Crystal & Space group & Method & Result \\
\hline
Sb2O5 & P21/c & r2SCAN & unit-cell volume 160.2 Å³; number of atoms in the cell 14 \\
cubic NiPt3Si8 & Pm-3m & LDA & unit-cell volume 179.5 Å³; number of atoms in the cell 12; volume per atom 14.96 Å³ \\
triclinic Gd3(BO3)S3 & P-1 & r2SCAN & conventional cell volume 338.8 Å³; number of atoms in the cell 20 \\
rhombohedral NbHSeS & R3m & r2SCAN+rVV10 & cell volume V (hexagonal axes) 192.7 Å³; number of formula units Z 3 \\
monoclinic SiGe3S4 & Cm & HSE06+D3(BJ) & unit cell volume 362.1 Å³; number of formula units Z 2 \\
monoclinic Ga2AlAs3 & Cm & PBEsol & volume of the conventional unit cell 546.6 Å³; number of formula units Z 4 \\
monoclinic CsTbGeS4 & P2_1 & r2SCAN+rVV10 & unit-cell volume (14 atoms) 380.5 Å³ \\
triclinic Ba3Sn2O6(OH)2 & P1 & r2SCAN+rVV10 & unit cell volume (Z = 1) 205.3 Å³ \\
triclinic PdSe5 & P-1 & r2SCAN+rVV10 & volume of the conventional unit cell 295.0 Å³; number of formula units Z 2 \\
trigonal Ba2OBrF & P3m1 & r2SCAN+rVV10 & cell volume 130.1 Å³; number of atoms in the cell 5; volume per atom 26.02 Å³ \\
Co2Hf3Sn4 & Cm & PBE & cell volume 726.1 Å³; number of formula units Z 4 \\
tetragonal PtPd2Tl & P4/mmm & LDA & conventional cell volume 63.14 Å³; number of atoms in the cell 4; volume per atom 15.78 Å³ \\